Formula, Space group, Case, Method, Remark, Result
La2CoAlO6, R-3, electrons, HSE06 with spin–orbit coupling, -, maximum PF/τ at 300 K 13 ×10¹⁰ W/(m K² s); maximum PF/τ at 600 K 31 ×10¹⁰ W/(m K² s); maximum PF/τ at 900 K 45 ×10¹⁰ W/(m K² s)
naquite (iron monosilicide), -, "Zn_Si defect, 1 in 16", DFT-PBEsol, "doubtful: the moment doesn't fit the electron count, so bands are partly filled on this k-mesh", computed occupied-unoccupied gap 0.000 eV
Aurivillius-phase W2Bi2O9, Pbcn, "N_O defect, site 8d at 0.09 0.47 0.99", DFT-HSE06, -, (3+/2+) CTL above the VBM 0.82 eV; (3+/2+) CTL below the CBM 2.74 eV
W2VCrO8, Cmmm, -, r2SCAN+U shifted to the HSE06 gap, -, computed blueshift of the absorption onset from the bandgap 1.15 eV; lowest photon energy with direct absorption coefficient α_dir ≥ 10 μm⁻¹ 2.40 eV; direct optical absorption coefficient α at λ = 589 nm 2.4 per μm; theoretical maximum power conversion efficiency of a 0.5 μm thick solar cell from direct absorption 11.5 %
Nb6C3N, R3, -, DFT-r2SCAN, -, real part of the relative permittivity at 633 nm 3.8; imaginary permittivity ε″ at 633 nm 27
PtPdBa3, C2/m, -, DFT-r2SCAN, -, electron population outside the atomic regions per formula unit 0.04
Ta4CoNi, I422, -, DFT-r2SCAN, -, electronic density of states at the Fermi level N(EF) 0.96 per eV per atom
NaRa4CuO10C2, I-42m, -, DFT-r2SCAN, -, volume 16 Å3/atom
β-trisilicon tetranitride, -, "migration of the Al interstitial, charge state +1", RPA+ on r2SCAN's orbitals, this method missed its lab check, migration energy barrier in the [0 0 1] direction 0.44 eV
SnNi3Ca2Ge, Pmma, -, DFT-r2SCAN, -, unscreened plasma energy of the conduction electrons 2.78 eV; minimum unscreened plasma energy over polarizations 1.22 eV; lowest-energy plasmon 13.37 eV; localized surface plasmon resonance quality factor −ε1/ε2 at 633 nm 0.32; total solar absorptance of an opaque surface 43 %; visible transmittance T_vis at a film thickness of 10 nm 32 %
LaGe3, R-3m, -, DFT-r2SCAN, -, elastic constant C11 127 GPa; elastic constant C12 47.8 GPa; elastic constant C13 45.0 GPa; elastic constant C33 105 GPa; elastic constant C44 29.4 GPa; elastic constant C14 -5.3 GPa
Zr3Rh6Fe2Co, C2/m, -, PET-OMat-S (machine-learned potential), not the ground state, VRH shear modulus G 61.47 GPa; VRH Young's modulus 160.1 GPa; isotropic Poisson ratio (VRH) 0.302; longitudinal wave speed cL in a polycrystal 4.724 km/s; transverse wave speed cT in a polycrystalline solid 2.515 km/s; θD^el 338.3 K
Pt3MgO6, Cmmm, n-type carriers, HSE06 with spin–orbit coupling, -, absolute Seebeck coefficient S(T = 300 K) at doping level N = 1e+18 cm⁻³ -648 μV/K; absolute Seebeck coefficient S(T = 300 K) at doping level N = 1e+19 cm⁻³ -451 μV/K; absolute Seebeck coefficient S(T = 300 K) at doping level N = 1e+20 cm⁻³ -264 μV/K; absolute Seebeck coefficient S(T = 300 K) at doping level N = 1e+21 cm⁻³ -120 μV/K
Cu3GeN, Pm-3m, -, DFT-PBEsol, -, mean density of states in a window of roughly ±0.2 eV centred on EF 0.461 states/eV per atom; VRH shear modulus G 26.52 GPa; VRH Young's modulus 75.00 GPa; elastic tensor component C11 200.0 GPa; elastic tensor component C12 118.2 GPa; elastic tensor component C44 19.71 GPa
ZnMg2S3, Cc, "Fe_Mg defect, site 4a at 0 0.08 0", r2SCAN with HSE06 band edges, -, 300 K emission peak width (FWHM) for capture of a CBM electron by the +1 charge state 0.36 eV
GaRh2Mg8, C2/m, -, DFT-r2SCAN, -, unscreened plasma energy of the conduction electrons 4.02 eV; minimum unscreened plasma energy over polarizations 3.58 eV; lowest-energy plasmon 12.92 eV; localized surface plasmon resonance quality factor −ε1/ε2 at 633 nm 0.41; total solar absorptance of an opaque surface 33 %; visible transmittance T_vis at a film thickness of 10 nm 19 %
AuZn3, Pm-3n, -, DFT-r2SCAN, -, magnetic moment 0.0 μB per atom
BiSn3Pd4La2, P-4m2, -, DFT-r2SCAN, -, electronic density of states at the Fermi level N(EF) 0.59 per eV per atom
NiCu2O3, Pmmn, -, r2SCAN+U shifted to the HSE06 gap, -, lowest photon energy with direct absorption coefficient α_dir ≥ 1 μm⁻¹ 3.42 eV; computed blueshift of the absorption onset from the bandgap 0.20 eV; lowest photon energy with direct absorption coefficient α_dir ≥ 10 μm⁻¹ 3.47 eV; direct optical absorption coefficient α at λ = 589 nm 0.00 per μm; theoretical maximum power conversion efficiency of a 0.5 μm thick solar cell from direct absorption 1.5 %
ordered PbGe1.5Si1.5, Pm, -, DFT (LDA), -, volume 25 Å3/atom
CsTlH2F4, I422, -, DFT-r2SCAN, -, in-plane electron effective mass m*ab 1.2 m_e; c-axis electron effective mass 1.7 m_e
In9Pd2La3, Immm, -, DFT-r2SCAN, -, imaginary dielectric function ε2 (interband only) at 3 eV 14; imaginary dielectric function ε2 (interband only) at 5 eV 7.5
wurtzite GaN, P63mc, Cd on Ga's site next to interstitial Ga, DFT-HSE06, -, (2+/0) CTL above the VBM 2.73 eV; (2+/0) CTL below the CBM 0.47 eV
AlGa5Mg6, Immm, "(001) surface, 6.4 Å film", DFT-PBEsol, -, surface energy γ 0.8 J m⁻²
AlPtLa2, Amm2, -, DFT-r2SCAN, -, C_abs/V of a small sphere in water (400–700 nm) 23 μm²/μm³; C_abs/V of a small sphere in water (700–1350 nm) 5.5 μm²/μm³
Co2LaAs2, I4/mmm, -, DFT-PBEsol, -, electrical resistivity along the a axis at 300 K 43 μΩ-cm; ρc(300 K) 18 μΩ-cm
GaCdPS, R3m, O_P defect, r2SCAN with HSE06 band edges, -, "E_ZPL (hole capture, initial charge -1) 1.22 eV; relaxation energy for hole capture in charge state -1 0.44 eV; mean energy of the phonons coupled to hole capture by a centre of charge -1 32 meV; classical nonradiative hole-trapping barrier (defect charge -1 before capture) 0.34 eV; peak photon energy emitted if hole capture by the -1 charge state is radiative 0.78 eV; emission linewidth at 300 K for hole capture by the -1 charge state 0.38 eV"
TcSr2O4, I4/mmm, at 600 K, DFT-r2SCAN, -, lattice thermal conductivity along the a axis 3.1 W m-1 K-1; lattice thermal conductivity κl in the b direction 3.1 W m-1 K-1; lattice thermal conductivity along the c axis 2.7 W m-1 K-1
Ni2YLa2, Cmmm, -, DFT-r2SCAN, -, B0 54 GPa
Ti5Se4(100) [I4/m]/ScF3(110) [Pm-3m], -, -, r2SCAN+rVV10, this method failed a lab check: work of separation, W_sep 0.83 J m⁻²
PtPd2Te2, Ibam, -, DFT-r2SCAN, -, energy width ΔE of the hyperbolic window 0.00 eV; mean interband ε″ (800–2500 nm) 36
lanthanum ultraphosphate, P2_1/c, -, DFT-r2SCAN, -, mean net atomic charge of La from Bader analysis 2.42 e; mean net atomic charge of P from Bader analysis 3.88 e; mean net atomic charge of O from Bader analysis -1.56 e